{"compound": "cubic SrY3Co intermetallic", "space_group": "Pm-3m", "method": "r2SCAN meta-GGA", "largest sphere-integrated spin magnetisation [μB]": 0.87}
{"compound": "rhombohedral copper magnesium fluoride (CuMgF6)", "space_group": "R-3", "method": "r2SCAN meta-GGA", "largest sphere-integrated spin magnetisation [μB]": 0.60}
{"compound": "MnRhSe2", "space_group": "Pmm2", "method": "r2SCAN+rVV10", "largest sphere-integrated spin magnetisation [μB]": 3.51}
{"compound": "triclinic potassium titanium chloride (KTiCl3)", "space_group": "P1", "method": "r2SCAN+U+rVV10", "largest sphere-integrated spin magnetisation [μB]": 1.52}
{"compound": "CuSb2F8", "space_group": "C2/m", "method": "r2SCAN+U+rVV10", "largest sphere-integrated spin magnetisation [μB]": 0.78}
{"compound": "orthorhombic lithium nickel chloride (Li2NiCl4)", "space_group": "Cmmm", "method": "r2SCAN+U", "largest sphere-integrated spin magnetisation [μB]": 1.68}
{"compound": "orthorhombic CuSbF7", "space_group": "Imma", "method": "r2SCAN+U", "largest sphere-integrated spin magnetisation [μB]": 0.80, "mean spin-splitting energy over the uppermost 1 eV of the occupied bands [eV]": 0.016, "average spin splitting within 1 eV above the conduction band minimum [eV]": 0.025, "stabilization energy of the best altermagnetic state over the best competing magnetic state [meV per magnetic atom]": 0.0}
{"compound": "hexagonal Nb2Fe3Al intermetallic", "space_group": "P63/mmc", "method": "r2SCAN meta-GGA", "largest sphere-integrated spin magnetisation [μB]": 2.29, "stabilization energy of the best altermagnetic state over the best competing magnetic state [meV per magnetic atom]": -262}
{"compound": "tetragonal Ba2Cu3CmO6", "space_group": "P4/mmm", "method": "r2SCAN+U", "largest sphere-integrated spin magnetisation [μB]": 6.49}
{"compound": "SrMoO3", "space_group": "P4/mmm", "method": "r2SCAN+U", "largest sphere-integrated spin magnetisation [μB]": 1.00}
{"compound": "trigonal Nb3I7Cl", "space_group": "P3m1", "method": "r2SCAN+rVV10", "largest sphere-integrated spin magnetisation [μB]": 0.17}
{"compound": "triclinic calcium chromium niobium oxide (Ca2CrNb2O8)", "space_group": "P-1", "method": "r2SCAN+U", "largest sphere-integrated spin magnetisation [μB]": 3.03}